formula	symmetry	theory	result
Ba4GeP4	No. 218	r2SCAN+rVV10	band centre from the valence band top (filled shells, P 3p) -1.27 eV
Ba4SnS5	No. 79	r2SCAN+rVV10	band centre from the valence band top (filled shells, S 3p) -1.58 eV
TlCu2Br8	No. 2	r2SCAN+rVV10	band centre from the valence band top (filled shells, Br 4p) -2.27 eV
InPoI	No. 14	r2SCAN+rVV10	band centre from the valence band top (filled shells, I 5p) -1.63 eV
KLiCeBr6	No. 163	r2SCAN+rVV10	band centre from the valence band top (filled shells, Br 4p) -0.93 eV
BaCa2PbCl8	P2/m	r2SCAN+rVV10	band centre from the valence band top (filled shells, Cl 3p) -1.66 eV
Sr3GdSb3	No. 9	r2SCAN+rVV10	band centre from the valence band top (filled shells, Sb 5p) -1.66 eV
RbAg2TaBr8	No. 2	r2SCAN+rVV10	band centre from the valence band top (filled shells, Br 4p) -2.93 eV
CaPb3I2Br6	No. 12	r2SCAN+rVV10	band centre from the valence band top (filled shells, Br 4p) -1.86 eV
K2LiLuBi2	No. 72	r2SCAN+rVV10	band centre from the valence band top (filled shells, Bi 6s) -9.90 eV; electrons per atom (filled shells, Bi 6p) 4.3; band centre from the valence band top (filled shells, Bi 6p) -1.28 eV
LuSCl	No. 59	r2SCAN+rVV10	band centre from the valence band top (filled shells, Cl 3p) -2.67 eV
Ba2TeS4	No. 11	r2SCAN+rVV10	band centre from the valence band top (filled shells, S 3p) -1.82 eV
Tl3Nd2HoS6	C2/m	r2SCAN+rVV10	band centre from the valence band top (filled shells, S 3p) -2.49 eV
Ag3AsSe3	No. 161	r2SCAN meta-GGA	band centre from the valence band top (filled shells, Se 4p) -3.45 eV
Cs3Pb2I3Br4	No. 71	r2SCAN+rVV10	band centre from the valence band top (filled shells, I 5p) -1.79 eV; electrons per atom (filled shells, Br 4p) 5.6; band centre from the valence band top (filled shells, Br 4p) -2.07 eV
BaCe2MnS5	No. 140	r2SCAN meta-GGA	band centre from the valence band top (filled shells, Mn 3d) -3.40 eV; electrons per atom (filled shells, S 3p) 4.9; band centre from the valence band top (filled shells, S 3p) -3.25 eV
CdSb2Se4	No. 12	r2SCAN+rVV10	band centre from the valence band top (filled shells, Se 4p) -2.77 eV
MnAl2Te4	No. 62	r2SCAN+rVV10	band centre from the valence band top (filled shells, Te 5p) -3.02 eV